Simulation summary

[r2SCAN+rVV10] Ba3Sn2Sb4 in C2/c: energy above the ground-state hull = 5 meV/atom, cohesive energy per atom = 3.62 eV/atom, density = 5.34 g/cm³, heat of formation with spin-orbit effects included = -0.865 eV/atom
[r2SCAN meta-GGA] ruthenium: density = 12.44 g/cm³, cohesive energy per atom = 6.30 eV/atom, DOS at EF = 0.773 per eV per atom [experiment: density 12.3 g/cm³ (hexagonal, 298 K), cohesive energy 650 kJ/mol (sublimation enthalpy)]